DFT results

* Hf2O(AsO4)2 (C2/m): r2SCAN shear modulus 45.3 GPa, Young's modulus 115 GPa, Poisson ratio 0.27, density 5.93 g/cm³, hydrostatic bulk modulus 65.2 GPa, universal anisotropy index 2.6
* NiAs-type TiSe (P6₃/mmc, #194): r2SCAN unscreened plasma energy of free electrons 2.07 eV, lowest plasmon 20.43 eV, plasmonic quality −ε1/ε2 at 633 nm 0.12, sunlight absorbed by an opaque piece 51 %, daylight through a 10 nm film 42 %, mean interband ε2 from 800 to 2500 nm 28
* MgCd₂Zn₄Te₇ (R3m, #160), biaxially strained by +0.75% in the (0001) plane: r2SCAN mean electron effective mass 0.12 m_e
* BaRh₂Ge₄S₆ (Pbca, #61): r2SCAN bulk modulus 80 GPa
* Y₅Si₃/Si(001): r2SCAN interface energy 0.47 J/m²
* CaMg₂Pt (Pnma, #62): r2SCAN plasma frequency 3.85 eV, rms Fermi velocity 4.89 ×10⁵ m/s, resistivity times mean free path 17.3 ×10⁻¹⁶ Ω m², lowest plasma frequency 3.39 eV, highest plasma frequency 4.13 eV, resistivity times mean free path along best axis 15.0 ×10⁻¹⁶ Ω m²
* Sc₄AsP₂ (Cmcm, #63): r2SCAN mean Bader basin volume (Sc) 12.5 Å³, mean Bader basin volume (As) 33.4 Å³, mean Bader basin volume (P) 28.8 Å³
* Ba0.75Sr0.25Cu2O2 (I41/amd), random alloy: HSE06 calculated band gap 2.71 eV
* HfZrRu₂Sb₂ (P4̄m2, #115), -1.2% axial strain in the [110] direction: vdW-DF3-opt1 volume 20.5 Å³/atom
* Cs₈PI₅ (I4̄, #82): r²SCAN+rVV10 energy above hull 3 meV/atom, cohesive energy 2.60 eV/atom, density 4.15 g/cm³, formation energy with spin-orbit coupling -1.375 eV/atom
* SrYAgS₃ (C2/m, #12): r2SCAN strongest infrared line 185 cm-1, strongest infrared line's intensity 621 km/mol, total infrared intensity 2469 km/mol, highest polar longitudinal frequency 314 cm-1
* RbIn2CrBr6 (P21/c): r²SCAN+U+rVV10 quadrupole coupling size (In) 37.3 MHz, highest NQR line (In) 6.20 MHz, field gradient Vzz (Cr) 0.84 ×10²¹ V/m², field gradient's asymmetry (Cr) 0.65, quadrupole coupling size (Cr) 3.04 MHz, highest NQR line (Cr) 1.62 MHz
* Sc₂AsSe (101̄1) (R3̄m, #166), outermost layer Sc, subsurface As: r2SCAN work function 3.08 eV
* HgH₄TeO₆ (Pna2₁, #33): r²SCAN+rVV10 energy above hull 0.0 meV/atom, cohesive energy 3.46 eV/atom, density 5.61 g/cm³, formation energy with spin-orbit coupling -0.980 eV/atom
* Cu₃O₂F₂ (P2₁/c, #14): r²SCAN+U electrons per atom (filled shells, Cu 3d) 9.2, band centre from the valence band top (filled shells, Cu 3d) -3.34 eV, electrons per atom (filled shells, O 2p) 5.2, band centre from the valence band top (filled shells, O 2p) -3.08 eV, electrons per atom (filled shells, F 2p) 5.7, band centre from the valence band top (filled shells, F 2p) -4.14 eV
* Rb₃In(IO₃)₆ (P1̄, #2): r2SCAN elastic constant (C24) 2.6 GPa, elastic constant (C25) -2.4 GPa, elastic constant (C26) 1.6 GPa, elastic constant (C34) -0.3 GPa, elastic constant (C35) 1.3 GPa, elastic constant (C36) 6.1 GPa
* Cs₃Rb₂VF₉ (P1̄, #2): r²SCAN+U distance to the next valence band of its spin 0.67 eV, distance to the valence top of the other spin 0.69 eV
* TaAs₂ (C2/m, #12): r2SCAN highest mode slope 3.6 cm-1/GPa, highest mode Gruneisen parameter 1.84, least Gruneisen parameter of modes from 50 cm-1 0.4, bulk modulus 142 GPa
* Pd6Sb2As (P-62m): r2SCAN states at Fermi level with spin-orbit coupling 0.62 per eV per atom
* cubic BaSnO₃(100) with a hexagonal LaBr₃(101̄1) overlayer: r²SCAN+rVV10 work of separation 0.525 J/m², shortest distance across 2.12 Å, interface dipole 1.25 eV
* Rb₂KMoF₆ (Fm3̄m, #225): HSE06 sizes of the largest moments within atomic spheres (Mo) 1.73 μB
* TiPt₄In (Cmcm, #63): r2SCAN field gradient Vzz (Ti) -1.67 ×10²¹ V/m², field gradient's asymmetry (Ti) 0.87, quadrupole coupling size (Ti) 9.96 MHz, highest NQR line (Ti) 1.96 MHz, field gradient Vzz (In) -16.1 ×10²¹ V/m², field gradient's asymmetry (In) 0.14
* Sb₂Te₂I (I4/mmm, #139): optB86b-vdW density 5.91 g/cm³, energy above competing phases 77 meV/atom, states at Fermi level 0.28 per eV per atom
* Pa-3 PtP2(100) on P-4m2 InGaAs2(001) [zincblende (100)]: r²SCAN+rVV10 work of separation 1.37 J/m², shortest distance across 2.37 Å, interface dipole 1.71 eV
* Rh2ZnGa (Pmma): r2SCAN states at the Fermi level per eV per atom of its element (Rh 4d) 0.43, states at the Fermi level per eV per atom of its element (Zn 3d) 0.015, states at the Fermi level per eV per atom of its element (Ga 4s) 0.016, states at the Fermi level per eV per atom of its element (Ga 4p) 0.12
* CaAgBi (P6₃mc, #186), point defect Pm_Ca: r²SCAN+rVV10 with HSE06 band edges (remark: 4f levels left out) transition level above valence band (+1/0) 0.12 eV, transition level below conduction band (+1/0) 0.00 eV
* Rb₄Bi₃SbF₁₆ (100) (P1, #1): PBEsol surface energy 0.26 J/m2
* rhombohedral Bi: PBEsol lowest optical phonon at the zone centre (negative if imaginary) 66.24 cm⁻¹
* SrIn₂SnO₆ (R3, #146): SevenNet-l3i5 (machine-learned potential) volume 14.2 Å³/atom
* Sc2Zr3Si4 (P21/c): r2SCAN resistivity times mean free path along worst axis 28.8 ×10⁻¹⁶ Ω m²
* CuS₂C₂O₆F₆ (P1̄, #2): r²SCAN+D3(BJ) calculated band gap 0.90 eV
* Sc₂Zr₂N₃ (C2/m, #12): r2SCAN electron phonon coupling lambda 0.32, three lowest branches share of lambda 26 %, superconducting temperature 0.00 K, superconducting temperature anisotropic 0.15 K, Sommerfeld coefficient with phonon enhancement 6.4 mJ/(K² mol of formula units), states of both spins at Fermi level 0.30 per eV per atom